* Sn2BaS5 in Pccn, mobile electrons: r2SCAN with spin–orbit coupling S (900 K, doping 1e+18 cm⁻³) -663 μV K⁻¹, S (900 K, doping 1e+19 cm⁻³) -466 μV K⁻¹, S (900 K, doping 1e+20 cm⁻³) -279 μV K⁻¹, S (900 K, doping 1e+21 cm⁻³) -128 μV K⁻¹
* KC3O3 in Fddd, electrons: r2SCAN with spin–orbit coupling (remark: The undoped crystal's own electrons and holes change the coefficient by 10 μV/K or more up to 10¹⁸ per cm³ at 900 K, and the second set's often at heavier doping and lower temperature too. Those values hang on the gap, and on giving electrons and holes the same relaxation time. r2SCAN usually makes a gap too narrow. HSE06 gives these bands a gap of 1.79 eV) S (900 K, doping 1e+18 cm⁻³) -607 μV K⁻¹, S (900 K, doping 1e+19 cm⁻³) -602 μV K⁻¹, S (900 K, doping 1e+20 cm⁻³) -407 μV K⁻¹, S (900 K, doping 1e+21 cm⁻³) -208 μV K⁻¹
* SnZnO2 in C2/m, mobile electrons: r2SCAN with spin–orbit coupling S (900 K, doping 1e+18 cm⁻³) -627 μV K⁻¹, S (900 K, doping 1e+19 cm⁻³) -429 μV K⁻¹, S (900 K, doping 1e+20 cm⁻³) -237 μV K⁻¹, S (900 K, doping 1e+21 cm⁻³) -85 μV K⁻¹
* Li4Sr3Sb4 in Immm, holes: r2SCAN with spin–orbit coupling (remark: The undoped crystal's own electrons and holes change the coefficient by 10 μV/K or more up to 10²⁰ per cm³ at 300 K, up to 10²¹ at 600 K and up to 10²¹ at 900 K, and the second set's often at heavier doping and lower temperature too. Those values, of which some even have their sign reversed, hang on the overlap, and on giving electrons and holes the same relaxation time. r2SCAN can close a real gap. HSE06 gives these bands no gap) S (900 K, doping 1e+18 cm⁻³) -10 μV K⁻¹, S (900 K, doping 1e+19 cm⁻³) -9 μV K⁻¹, S (900 K, doping 1e+20 cm⁻³) -2 μV K⁻¹, S (900 K, doping 1e+21 cm⁻³) 38 μV K⁻¹